Q: What does DFT-r2SCAN give for CaCu8Sn3 (P3m1)?
A: The states at the Fermi level per eV per atom of its element (Ca 3d) is 0.29, the states at the Fermi level per eV per atom of its element (Cu 3d) is 0.075, the states at the Fermi level per eV per atom of its element (Sn 5s) is 0.095 and the states at the Fermi level per eV per atom of its element (Sn 5p) is 0.38.

Task: estimate the r²SCAN+U result for BaW6O18 (C2/m).
Answer: states at the Fermi level per eV per atom of its element (Ba 5d) 0.008, states at the Fermi level per eV per atom of its element (W 5d) 0.38 and states at the Fermi level per eV per atom of its element (O 2p) 0.029

Task: estimate the DFT-r2SCAN result for tetragonal Al₃Au₄Ca₂In (P-4m2, #115).
Answer: states at the Fermi level per eV per atom of its element (Ca 3d) 0.42, states at the Fermi level per eV per atom of its element (Au 5d) 0.086, states at the Fermi level per eV per atom of its element (In 5s) 0.045, states at the Fermi level per eV per atom of its element (In 5p) 0.45 and states at the Fermi level per eV per atom of its element (Al 3p) 0.51

Q: What does DFT-r2SCAN give for monoclinic AuPdPt₃ (C2/m, #12)?
A: The states at the Fermi level per eV per atom of its element (Pd 4d) is 1.07, the states at the Fermi level per eV per atom of its element (Pt 5d) is 1.18 and the states at the Fermi level per eV per atom of its element (Au 5d) is 0.28.

Task: estimate the DFT-r2SCAN result for YZrAs2 (P4/mmm).
Answer: states at the Fermi level per eV per atom of its element (Y 4d) 0.31, states at the Fermi level per eV per atom of its element (Zr 4d) 0.85, states at the Fermi level per eV per atom of its element (As 4s) 0.006 and states at the Fermi level per eV per atom of its element (As 4p) 0.11

Q: What does DFT-r2SCAN give for orthorhombic La₂RuZn (Amm2, #38)?
A: The states at the Fermi level per eV per atom of its element (La 5d) is 0.86, the states at the Fermi level per eV per atom of its element (La 4f) is 0.080, the states at the Fermi level per eV per atom of its element (Ru 4d) is 0.47 and the states at the Fermi level per eV per atom of its element (Zn 3d) is 0.013.

Q: What does DFT-r2SCAN give for rhombohedral Ag₂LaZn₉ (R-3m, #166)?
A: The states at the Fermi level per eV per atom of its element (La 5d) is 0.69, the states at the Fermi level per eV per atom of its element (La 4f) is 0.075, the states at the Fermi level per eV per atom of its element (Ag 4d) is 0.043 and the states at the Fermi level per eV per atom of its element (Zn 3d) is 0.006.

Task: estimate the DFT-r2SCAN result for tetragonal Fe₅Pt₄ (I4/mmm, #139).
Answer: states at the Fermi level per eV per atom of its element (Fe 3d) 0.36 and states at the Fermi level per eV per atom of its element (Pt 5d) 0.18

Task: estimate the r²SCAN+rVV10 result for monoclinic As₂La₆STe₃ (C2/m, #12).
Answer: states at the Fermi level per eV per atom of its element (La 5d) 0.58, states at the Fermi level per eV per atom of its element (La 4f) 0.10, states at the Fermi level per eV per atom of its element (As 4s) 0.002, states at the Fermi level per eV per atom of its element (As 4p) 0.050, states at the Fermi level per eV per atom of its element (Te 5s) 0.002 and states at the Fermi level per eV per atom of its element (Te 5p) 0.061

Task: estimate the r²SCAN+rVV10 result for tetragonal AlLa₅S₄ (I4/m, #87).
Answer: states at the Fermi level per eV per atom of its element (La 5d) 0.50, states at the Fermi level per eV per atom of its element (La 4f) 0.11, states at the Fermi level per eV per atom of its element (Al 3p) 0.48 and states at the Fermi level per eV per atom of its element (S 3p) 0.052

Q: What does r²SCAN+rVV10 give for monoclinic PtSe₂TeY₄ (P2/m, #10)?
A: The states at the Fermi level per eV per atom of its element (Y 4d) is 0.84, the states at the Fermi level per eV per atom of its element (Pt 5d) is 0.11, the states at the Fermi level per eV per atom of its element (Te 5s) is 0.006, the states at the Fermi level per eV per atom of its element (Te 5p) is 0.083 and the states at the Fermi level per eV per atom of its element (Se 4p) is 0.094.

Q: What does r²SCAN+rVV10 give for monoclinic Cl₁₄CsPu (C2, #5)?
A: The states at the Fermi level per eV per atom of its element (Pu 6d) is 0.005, the states at the Fermi level per eV per atom of its element (Pu 5f) is 0.10 and the states at the Fermi level per eV per atom of its element (Cl 3p) is 0.23.

Q: What does DFT-r2SCAN give for hexagonal Mg₂P₇Rh₁₂ (P-6, #174)?
A: The states at the Fermi level per eV per atom of its element (Rh 4d) is 0.51 and the states at the Fermi level per eV per atom of its element (P 3p) is 0.19.

Q: What does DFT-r2SCAN give for La2PdAu (Amm2)?
A: The states at the Fermi level per eV per atom of its element (La 5d) is 1.24, the states at the Fermi level per eV per atom of its element (La 4f) is 0.13, the states at the Fermi level per eV per atom of its element (Pd 4d) is 0.11 and the states at the Fermi level per eV per atom of its element (Au 5d) is 0.064.

Task: estimate the DFT-r2SCAN result for orthorhombic AgLa₂RhZn₄ (Amm2, #38).
Answer: states at the Fermi level per eV per atom of its element (La 5d) 0.84, states at the Fermi level per eV per atom of its element (La 4f) 0.12, states at the Fermi level per eV per atom of its element (Rh 4d) 0.38, states at the Fermi level per eV per atom of its element (Ag 4d) 0.041 and states at the Fermi level per eV per atom of its element (Zn 3d) 0.009

Task: estimate the DFT-r2SCAN result for Mg2Ag3Ga4 (C2/m).
Answer: states at the Fermi level per eV per atom of its element (Ag 4d) 0.060, states at the Fermi level per eV per atom of its element (Ga 4s) 0.089 and states at the Fermi level per eV per atom of its element (Ga 4p) 0.35

Task: estimate the DFT-r2SCAN result for cubic BNiRh (F-43m, #216).
Answer: states at the Fermi level per eV per atom of its element (Ni 3d) 0.61, states at the Fermi level per eV per atom of its element (Rh 4d) 0.88 and states at the Fermi level per eV per atom of its element (B 2p) 0.14

Q: What does DFT-r2SCAN give for tetragonal InPd₃Sn₄Sr₂ (P-4m2, #115)?
A: The states at the Fermi level per eV per atom of its element (Sr 4d) is 0.35, the states at the Fermi level per eV per atom of its element (Pd 4d) is 0.25, the states at the Fermi level per eV per atom of its element (In 5s) is 0.028, the states at the Fermi level per eV per atom of its element (In 5p) is 0.18, the states at the Fermi level per eV per atom of its element (Sn 5s) is 0.060 and the states at the Fermi level per eV per atom of its element (Sn 5p) is 0.47.

Q: What does r²SCAN+U give for trigonal Ba₃Bi₂FeO₉ (P-3m1, #164)?
A: The states at the Fermi level per eV per atom of its element (Ba 5d) is 0.001, the states at the Fermi level per eV per atom of its element (Bi 6s) is 0.14, the states at the Fermi level per eV per atom of its element (Bi 6p) is 0.020, the states at the Fermi level per eV per atom of its element (Fe 3d) is 0.12 and the states at the Fermi level per eV per atom of its element (O 2p) is 0.070.

Task: estimate the DFT-r2SCAN result for Ca2Ir3AgSn4 (P-4m2).
Answer: states at the Fermi level per eV per atom of its element (Ca 3d) 0.43, states at the Fermi level per eV per atom of its element (Ir 5d) 0.64, states at the Fermi level per eV per atom of its element (Ag 4d) 0.078, states at the Fermi level per eV per atom of its element (Sn 5s) 0.046 and states at the Fermi level per eV per atom of its element (Sn 5p) 0.47

Q: What does DFT-r2SCAN give for cubic BCo₃Sc (Pm-3m, #221)?
A: The states at the Fermi level per eV per atom of its element (Sc 3d) is 0.058, the states at the Fermi level per eV per atom of its element (Co 3d) is 0.45 and the states at the Fermi level per eV per atom of its element (B 2p) is 0.052.

Q: What does DFT-r2SCAN give for Sc6MgCo2 (Immm)?
A: The states at the Fermi level per eV per atom of its element (Sc 3d) is 1.19 and the states at the Fermi level per eV per atom of its element (Co 3d) is 0.52.

Task: estimate the DFT-r2SCAN result for monoclinic BaIn₂Rh₂ (C2/m, #12).
Answer: states at the Fermi level per eV per atom of its element (Ba 5d) 0.18, states at the Fermi level per eV per atom of its element (Rh 4d) 0.38, states at the Fermi level per eV per atom of its element (In 5s) 0.036 and states at the Fermi level per eV per atom of its element (In 5p) 0.23

Task: estimate the DFT-r2SCAN result for TaNb3Mo8 (Immm).
Answer: states at the Fermi level per eV per atom of its element (Ta 5d) 0.34, states at the Fermi level per eV per atom of its element (Nb 4d) 0.37 and states at the Fermi level per eV per atom of its element (Mo 4d) 0.34

Task: estimate the DFT-r2SCAN result for cubic AgCa₂Sn (Fm-3m, #225).
Answer: states at the Fermi level per eV per atom of its element (Ca 3d) 0.43, states at the Fermi level per eV per atom of its element (Ag 4d) 0.046, states at the Fermi level per eV per atom of its element (Sn 5s) 0.012 and states at the Fermi level per eV per atom of its element (Sn 5p) 0.68

Task: estimate the DFT-r2SCAN result for KLi6ZrO6 (R-3m).
Answer: states at the Fermi level per eV per atom of its element (Zr 4d) 0.027 and states at the Fermi level per eV per atom of its element (O 2p) 0.98

Q: What does r²SCAN+rVV10 give for monoclinic AgClTe (C2/m, #12)?
A: The states at the Fermi level per eV per atom of its element (Ag 4d) is 0.18, the states at the Fermi level per eV per atom of its element (Te 5s) is 0.006, the states at the Fermi level per eV per atom of its element (Te 5p) is 0.65 and the states at the Fermi level per eV per atom of its element (Cl 3p) is 0.15.

Q: What does DFT-r2SCAN give for Au3In3Sb (R-3)?
A: The states at the Fermi level per eV per atom of its element (Au 5d) is 0.084, the states at the Fermi level per eV per atom of its element (In 5s) is 0.17, the states at the Fermi level per eV per atom of its element (In 5p) is 0.30, the states at the Fermi level per eV per atom of its element (Sb 5s) is 0.071 and the states at the Fermi level per eV per atom of its element (Sb 5p) is 0.45.

Q: What does DFT-r2SCAN give for NbPd12Au3 (P4/mmm)?
A: The states at the Fermi level per eV per atom of its element (Nb 4d) is 0.64, the states at the Fermi level per eV per atom of its element (Pd 4d) is 0.85 and the states at the Fermi level per eV per atom of its element (Au 5d) is 0.21.

Task: estimate the DFT-r2SCAN result for Co5RhAl6 (Cmmm).
Answer: states at the Fermi level per eV per atom of its element (Co 3d) 0.26, states at the Fermi level per eV per atom of its element (Rh 4d) 0.15 and states at the Fermi level per eV per atom of its element (Al 3p) 0.087

Task: estimate the DFT-r2SCAN result for tetragonal Rh₅W₄Zn (P4/mmm, #123).
Answer: states at the Fermi level per eV per atom of its element (W 5d) 0.54, states at the Fermi level per eV per atom of its element (Rh 4d) 0.33 and states at the Fermi level per eV per atom of its element (Zn 3d) 0.014

Task: estimate the DFT-r2SCAN result for hexagonal AsC₂Mn₄Zn (P-6m2, #187).
Answer: states at the Fermi level per eV per atom of its element (Mn 3d) 0.39, states at the Fermi level per eV per atom of its element (Zn 3d) 0.008, states at the Fermi level per eV per atom of its element (C 2p) 0.032, states at the Fermi level per eV per atom of its element (As 4s) 0.031 and states at the Fermi level per eV per atom of its element (As 4p) 0.092